Simulation summary

Crystal, Space group, Method, Real part ε_1 of the complex permittivity for 633 nm light, Imaginary part of the dielectric constant at a wavelength of 633 nm
Au2SnTe3, Imm2, r2SCAN+rVV10, 7.4, 8.2
Ca5Au2In, I4/mcm, r2SCAN, -8.9, 11
MgNi2RhC, P4/mmm, r2SCAN, -1.1, 17
Sr3Pd2Sb4, C2/m, r2SCAN+rVV10, 6.7, 18
Y3Rh2Ge7, Cmmm, r2SCAN, -0.50, 24
Ag6 Au1 Zn1, "Amm2, No. 38", r2SCAN, -21, 5.7
Al2 Ca3 Cu6, "Im-3m, No. 229", r2SCAN, -11, 11
Mo6 Ta5 Zr1, "Immm, No. 71", r2SCAN, -2.6, 15
K3 La2 S6 Th1, "C2/m, No. 12", r2SCAN+rVV10, 4.6, 1.6
Au4 Cu3 Zn2, "C2/m, No. 12", r2SCAN, -15, 4.2
B4 Ir2 Rh3 Y2, "Fmmm, No. 69", r2SCAN, 1.0, 21
Fe1 Ga1 Ir1 Rh1, "F-43m, No. 216", r2SCAN, 15, 25
Ca1 In4 Mg1 Pd2, "Amm2, No. 38", r2SCAN, -6.9, 17
La4 Mg1 Te8 Y3, "R-3m, No. 166", r2SCAN+rVV10, 0.10, 4.1
Ag5 Pd5 Sr2, "Pmmm, No. 47", r2SCAN, -4.1, 17
Cu3 Pd4 Pt1, "Immm, No. 71", r2SCAN, -13, 18